Computed values

| formula | symmetry | system | functional | remark | result |
|---|---|---|---|---|---|
| GaSb | - | Te(Sb) | r2SCAN+rVV10 with HSE06 band edges | further charges may be stable | ε(0/+) − E_v 0.87 eV; E_c − ε(0/+) 0.00 eV |
| Cs2Rb3Br5 | C2/m | Ba on Cs's site | r2SCAN+rVV10 with HSE06 band edges | - | ε(0/+) − E_v 4.99 eV; E_c − ε(0/+) 0.21 eV |
| α-Al₂O₃ | R-3c, #167 | (Cl(O) + Y(Al)) complex | PBE0 | - | ε(+/2+) − E_v 0.66 eV |
| BaGeSiS₄ | P2₁/m, #11 | Hᵢ | HSE | - | ε(-/+) − E_v 1.91 eV; E_c − ε(-/+) 1.48 eV |
| 2H-SnS₂ | P-3m1, #164 | v(S) | DD-RSH-CAM | further charges may be stable | ε(+/2+) − E_v 1.51 eV; E_c − ε(+/2+) 1.18 eV; ε(0/+) − E_v 1.54 eV; E_c − ε(0/+) 1.15 eV |
| ordered PbZr₀.₂Ti₀.₈O₃ | Cmm2, #35 | v(Ti), site multiplicity 4, Wyckoff letter e, coordinates 0 0.3 0.45 | r2SCAN with HSE06 band edges | further charges may be stable | ε(0/+) − E_v 0.35 eV; E_c − ε(0/+) 2.86 eV; ε(4-/0) − E_v 0.56 eV; E_c − ε(4-/0) 2.65 eV |
| tetragonal BaTiO₃ | P4mm, #99 | Mo(Ti) | r2SCAN with HSE06 band edges | further charges may be stable; By its imaginary polar vibration the perfect crystal would distort at 0 K, and these numbers are for the undistorted form | ε(+/2+) − E_v 2.46 eV; E_c − ε(+/2+) 0.85 eV; ε(-/+) − E_v 2.73 eV; E_c − ε(-/+) 0.58 eV |
| SrTiO₃ | R-3c, #167 | Li(Sr) | HSE | By its imaginary polar vibration the perfect crystal would distort at 0 K, and these numbers are for the undistorted form | ε(-/+) − E_v 0.66 eV; E_c − ε(-/+) 2.74 eV |
| GaP | - | Te(P) | HSE | the host may rearrange around Te_P(-1); at or just beyond a band edge in HSE06 | ε(-/+) − E_v 2.32 eV; E_c − ε(-/+) -0.09 eV |
| ordered Ga₀.₅Al₀.₅P | R3m, #160 | Hᵢ | HSE | - | ε(-/+) − E_v 1.19 eV; E_c − ε(-/+) 1.07 eV |
| TiO2-II | Pbcn | C on O's site | DD-RSH-CAM | further charges may be stable | ε(3+/4+) − E_v 3.29 eV; E_c − ε(3+/4+) 1.59 eV; ε(2+/3+) − E_v 3.42 eV; E_c − ε(2+/3+) 1.46 eV; ε(2-/2+) − E_v 3.49 eV; E_c − ε(2-/2+) 1.39 eV |
| AgMg2InSe4 | Cm | Mg on In's site | DD-RSH-CAM | further charges may be stable | ε(-/0) − E_v 0.66 eV; E_c − ε(-/0) 1.13 eV |